Calculated properties

We ran r2SCAN on the lithium tantalum niobium oxide Li6TaNbO8 [No. 3] and found that its first-step Li extraction capacity is 121 mAh/g and its specific capacity for the first step of reduction by lithium is 48 mAh/g.